| Formula | Space group | Theory | Result |
|---|---|---|---|
| InB3N2As2 | R3m | GFN1-xTB (tight binding) | unit-cell volume (hexagonal axes) 290.4 Å³; number of atoms in the cell 24; volume per atom 12.10 Å³ |
| CaZnAgIn | F-43m | HSE | unit-cell volume 341.8 Å³; number of atoms in the cell 16 |